Computed values

Task: estimate the PBE result for Hg4As [R-3m].
Answer: cell volume (hexagonal axes, 15 atoms) 375.3 Å³ and volume per atom 25.02 Å³

Task: estimate the HSE06 result for In3AlSbPAs2 [Cm].
Answer: cell volume 443.9 Å³ and number of formula units Z 2

Task: estimate the OFR2 result for Zn2SnTe4 [P-42m].
Answer: cell volume 217.0 Å³ and number of atoms in the cell 7

Task: estimate the PBEsol result for CdHg2Te3 [I-4m2].
Answer: cell volume (12 atoms) 412.7 Å³ and volume per atom 34.39 Å³

Task: estimate the r2SCAN result for Mn3O4Zn [P-43m] (remark: not the ground state).
Answer: cell volume (8 atoms) 104.2 Å³

Task: estimate the PET-MAD-S 1.6 (machine-learned potential) result for tetragonal BaFe2As2 [I4/mmm].
Answer: cell volume 194.8 Å³ and number of atoms in the cell 10

Q: What does r2SCAN give for AlPo2Tl [I4/mcm]?
A: The cell volume is 543.8 Å³, the number of atoms in the cell is 16 and the volume per atom is 33.99 Å³.

Task: estimate the PBEsol result for Rb2CaMgSb2 [P-4m2].
Answer: cell volume 217.7 Å³ and number of formula units Z 1

Q: What does r2SCAN give for NaPt4As2 [Cmmm]?
A: The cell volume is 265.6 Å³, the number of formula units Z is 2 and the volume per atom is 18.97 Å³.

Q: What does PBE give for YNbO4 [P-4m2]?
A: The cell volume (Z = 1) is 70.15 Å³.

Q: What does r2SCAN give for BaPr2S5Zn [I4/mcm]?
A: The cell volume (Z = 4) is 862.6 Å³.

Task: estimate the r²SCAN+D4 result for BrC3Nb8P5STa [P3m1].
Answer: cell volume (Z = 1) 287.5 Å³ and volume per atom 15.13 Å³

Task: estimate the r²SCAN+rVV10 result for RaPtF6 [R-3m].
Answer: cell volume (hexagonal axes, Z = 3) 364.1 Å³ and volume per atom 15.17 Å³

Q: What does PBEsol give for As2Au2BaSr [I-4m2] (remark: doubtful: it relaxed to a cell whose proportions differ from the given one's by over 8%)?
A: The cell volume (12 atoms) is 308.1 Å³.

Q: What does PBEsol give for InRu2Y3 [P4/mmm]?
A: The cell volume is 127.1 Å³, the number of atoms in the cell is 6 and the volume per atom is 21.18 Å³.

Q: What does PBE give for defect chalcopyrite CdIn2Te4?
A: The cell volume is 525.6 Å³ and the number of atoms in the cell is 14.